[PBEsol] orthorhombic Ga (010) surface [Cmcm, no. 63], 8.0 Å film: work function φ = 4.41 eV; vs lab value: Ga (Cmce): work function = 4.2 eV (metallic)
[r2SCAN] HoFe4Al8 [I4/mmm], (110) surface, ending in half a plane of Fe over 2 Al: work function φ = 4.23 eV